First-principles data

| compound | symmetry | case | method | remark | result |
|---|---|---|---|---|---|
| Al2Sn(BO3)2F2 | I41/amd | Si on B's site | r2SCAN with HSE06 band edges | - | no-phonon line energy for electron trapping by the defect in charge state +1 2.99 eV; lattice reorganization energy λ (e⁻ capture, initial q = +1) 2.50 eV; average vibrational quantum for electron capture by a centre of charge +1 24 meV; lower-bound estimate of the Huang–Rhys parameter S for electron trapping in charge state +1 103.0; classical electron capture barrier for charge state +1 0.02 eV |
| Ca2PtSnO6 | P21/c, no. 14 | platinum-on-calcium antisite (Pt_Ca) | r2SCAN with HSE06 band edges | further charges may be stable | zero-phonon energy for hole capture at a centre of charge 0 1.48 eV |
| Ca5Ge3O11 | P-1, no. 2 | missing calcium atom (v_Ca), 2i site at (0.0, 0.03, 0.24) | r2SCAN with HSE06 band edges | - | no-phonon line energy for electron trapping by the defect in charge state -1 3.18 eV; lattice reorganization energy λ (e⁻ capture, initial q = -1) 1.41 eV; average vibrational quantum for electron capture by a centre of charge -1 53 meV; lower-bound estimate of the Huang–Rhys parameter S for electron trapping in charge state -1 26.6; classical electron capture barrier for charge state -1 0.56 eV; luminescence band maximum for radiative capture of an electron by the defect with charge -1 1.77 eV |
| corundum (Al2O3) | - | hydrogen interstitial defect (H_i) | r2SCAN with HSE06 band edges | - | zero-phonon energy for hole capture at a centre of charge -1 5.09 eV; lattice reorganization energy λ (h⁺ capture, initial q = -1) 2.26 eV; average vibrational quantum for hole capture by a center of charge -1 67 meV; lower limit of the Huang-Rhys parameter for hole capture at q = -1 33.5; classical NMP hole-capture barrier (initial charge state -1) 0.89 eV; PL peak position for radiative hole capture by the -1 charge state 2.84 eV |
| Cu2MgTiS4 | I-42m, no. 121 | hydrogen interstitial defect (H_i) | r2SCAN with HSE06 band edges | - | zero-phonon energy for hole capture at a centre of charge -1 1.15 eV; lattice reorganization energy λ (h⁺ capture, initial q = -1) 0.21 eV; PL peak position for radiative hole capture by the -1 charge state 0.94 eV; emission linewidth at room temperature for hole capture by the -1 charge state 0.32 eV |
| NaBa3TaO6 | R-3c, no. 167 | missing barium atom (v_Ba) | r2SCAN with HSE06 band edges | - | no-phonon line energy for electron trapping by the defect in charge state -1 3.62 eV; lattice reorganization energy λ (e⁻ capture, initial q = -1) 1.22 eV; average vibrational quantum for electron capture by a centre of charge -1 49 meV; lower-bound estimate of the Huang–Rhys parameter S for electron trapping in charge state -1 25.0; classical electron capture barrier for charge state -1 1.18 eV; luminescence band maximum for radiative capture of an electron by the defect with charge -1 2.40 eV |
| BaLaAuTeSe2 | Cmcm, no. 63 | missing selenium atom (v_Se) | r2SCAN+rVV10 with HSE06 band edges | further charges may be stable | no-phonon line energy for electron trapping by the defect in charge state +2 1.40 eV; lattice reorganization energy λ (e⁻ capture, initial q = +2) 0.78 eV; average vibrational quantum for electron capture by a centre of charge +2 8 meV; lower-bound estimate of the Huang–Rhys parameter S for electron trapping in charge state +2 97.7; classical electron capture barrier for charge state +2 0.12 eV; luminescence band maximum for radiative capture of an electron by the defect with charge +2 0.61 eV |
| BaMo3O10 | P21/c, no. 14 | substitutional manganese impurity at the molybdenum site (Mn_Mo), atomic position 4e: 0.35, 0.63, 0.41 | r2SCAN with HSE06 band edges | further charges may be stable | no-phonon line energy for electron trapping by the defect in charge state +1 1.98 eV; lattice reorganization energy λ (e⁻ capture, initial q = +1) 0.87 eV; average vibrational quantum for electron capture by a centre of charge +1 75 meV; lower-bound estimate of the Huang–Rhys parameter S for electron trapping in charge state +1 11.6; luminescence band maximum for radiative capture of an electron by the defect with charge +1 1.11 eV |
| CuMg2GaS4 | I-42m | S vacancy | r2SCAN with HSE06 band edges | - | no-phonon line energy for electron trapping by the defect in charge state +2 1.93 eV; lattice reorganization energy λ (e⁻ capture, initial q = +2) 1.27 eV; average vibrational quantum for electron capture by a centre of charge +2 17 meV; lower-bound estimate of the Huang–Rhys parameter S for electron trapping in charge state +2 75.5; classical electron capture barrier for charge state +2 0.08 eV; luminescence band maximum for radiative capture of an electron by the defect with charge +2 0.65 eV |
| ferroelectric orthorhombic ZrO2 | - | substitutional magnesium impurity at the zirconium site (Mg_Zr) | r2SCAN with HSE06 band edges | further charges may be stable | no-phonon line energy for electron trapping by the defect in charge state 0 4.05 eV; lattice reorganization energy λ (e⁻ capture, initial q = 0) 3.60 eV; average vibrational quantum for electron capture by a centre of charge 0 54 meV; lower-bound estimate of the Huang–Rhys parameter S for electron trapping in charge state 0 66.2; classical electron capture barrier for charge state 0 0.01 eV |
| γ-Y2Si2O7 | - | silicon self-interstitial (Si_i) | r2SCAN with HSE06 band edges | further charges may be stable | no-phonon line energy for electron trapping by the defect in charge state +4 3.41 eV; lattice reorganization energy λ (e⁻ capture, initial q = +4) 1.94 eV; luminescence band maximum for radiative capture of an electron by the defect with charge +4 1.47 eV; emission bandwidth at room temperature for electron capture by a center of charge +4 0.80 eV |
| SrBi2O4 | C2/m, no. 12 | oxygen self-interstitial (O_i) | HSE06 | - | zero-phonon energy for hole capture at a centre of charge -1 2.04 eV; lattice reorganization energy λ (h⁺ capture, initial q = -1) 1.07 eV; average vibrational quantum for hole capture by a center of charge -1 54 meV; lower limit of the Huang-Rhys parameter for hole capture at q = -1 20.0; classical NMP hole-capture barrier (initial charge state -1) 0.22 eV; PL peak position for radiative hole capture by the -1 charge state 0.96 eV |
| wurtzite BeTe | - | substitutional gallium impurity at the beryllium site (Ga_Be) | r2SCAN with HSE06 band edges | - | zero-phonon energy for hole capture at a centre of charge 0 1.94 eV; lattice reorganization energy λ (h⁺ capture, initial q = 0) 0.22 eV; average vibrational quantum for hole capture by a center of charge 0 33 meV; lower limit of the Huang-Rhys parameter for hole capture at q = 0 6.8; classical NMP hole-capture barrier (initial charge state 0) 3.30 eV; PL peak position for radiative hole capture by the 0 charge state 1.71 eV |
| TlCd(NO2)3 | R3, no. 146 | cadmium self-interstitial (Cd_i) | r2SCAN with HSE06 band edges | further charges may be stable | zero-phonon energy for hole capture at a centre of charge +1 1.59 eV; lattice reorganization energy λ (h⁺ capture, initial q = +1) 0.93 eV; average vibrational quantum for hole capture by a center of charge +1 98 meV |
| Cu2HfTe3 | C2/m, no. 12 | missing hafnium atom (v_Hf) | r2SCAN with HSE06 band edges | further charges may be stable | no-phonon line energy for electron trapping by the defect in charge state 0 0.36 eV; lattice reorganization energy λ (e⁻ capture, initial q = 0) 0.80 eV; average vibrational quantum for electron capture by a centre of charge 0 7 meV; lower-bound estimate of the Huang–Rhys parameter S for electron trapping in charge state 0 110.9; classical electron capture barrier for charge state 0 0.06 eV |
| ordered AgInSe1.5S0.5 | C2, no. 5 | substitutional chromium impurity at the indium site (Cr_In) | r2SCAN+rVV10 with HSE06 band edges | - | no-phonon line energy for electron trapping by the defect in charge state +1 0.67 eV; lattice reorganization energy λ (e⁻ capture, initial q = +1) 0.25 eV; average vibrational quantum for electron capture by a centre of charge +1 26 meV; lower-bound estimate of the Huang–Rhys parameter S for electron trapping in charge state +1 9.6; classical electron capture barrier for charge state +1 0.18 eV; luminescence band maximum for radiative capture of an electron by the defect with charge +1 0.43 eV |